First-principles data

NbInBa2O6 (space group Fm-3m, no. 225) by G0W0 from r²SCAN, before the exciton → calculated QP gap E_g (G₀W₀, no e–h interaction) 5.47 eV
NbHoSr2O6 (space group I4/m, no. 87) by G0W0 from r²SCAN, before the exciton (remark: 4f levels left out) → calculated QP gap E_g (G₀W₀, no e–h interaction) 5.37 eV
Al3CoO6 (space group R3, no. 146) by G0W0 from r²SCAN, before the exciton → calculated QP gap E_g (G₀W₀, no e–h interaction) 4.08 eV